Simulation summary

PBEsol gives the (101) surface of Cu4 La5 Zn1 [P4/mmm] (film 7.1 angstroms in thickness) a surface energy γ of 1.1 J m-2.